First-principles data

Within r2SCAN+rVV10, monoclinic NaBC6H3F5 in P2_1 is found to have a c_V(298 K) of 1.01 J/g·K. monoclinic SrTeO3·H2O in P2_1/c was studied in r2SCAN+rVV10, where its c_V(298 K) equals 0.466 J/g·K.